PBE predicts that niobium arsenide (I41md, tetragonal) has a conventional cell volume of 143.4 Å³ and a number of formula units Z of 4. r2SCAN predicts that Au2HoSi2 (I4/mmm, tetragonal) has a cell volume of 182.0 Å³, a number of formula units Z of 2 and a volume per atom of 18.20 Å³. HSE06 predicts that HfZrV4 (Cm) has a unit cell volume (48 atoms) of 783.8 Å³. PBE predicts that Sn6Pt6Ta5 (Cm, monoclinic) has a cell volume (Z = 2) of 737.5 Å³ and a volume per atom of 21.69 Å³. r2SCAN gives AlTa3B8 (P6/mmm, hexagonal) a unit-cell volume of 108.0 Å³ and a number of formula units Z of 1. r2SCAN gives brookite (titanium dioxide) a unit cell volume of 258.5 Å³ and a number of atoms in the cell of 24. r2SCAN+rVV10 gives ReBrCl3 (Pbca, orthorhombic) a volume of the conventional unit cell (Z = 8) of 1023 Å³. r2SCAN predicts that WAlBeN3 (P3m1, trigonal) has a unit cell volume (Z = 1) of 56.10 Å³. PBEsol gives ZrSe (P4/nmm, tetragonal) a unit cell volume (4 atoms) of 78.50 Å³. PBE predicts that Mn3Sm2Si5 (Ibam, orthorhombic) has a unit cell volume of 635.6 Å³ and a number of formula units Z of 4. MACE-MPA-0 (machine-learned potential) gives AlIn2La3 (P-3m1, trigonal) a unit-cell volume (6 atoms) of 178.8 Å³ and a volume per atom of 29.80 Å³. EAM (force field) predicts that Ni3PdCo2 (P2/m, monoclinic) has a unit cell volume of 70.54 Å³ and a number of atoms in the cell of 6.